Calculations on RhPoBr (C2/m) with r2SCAN+rVV10 yield a unit cell volume of 310.3 Å³ and a number of formula units Z of 4.
With BEEF-vdW, we obtain for α-VIr (Cmmm) a volume of the conventional unit cell (Z = 4) of 111.1 Å³.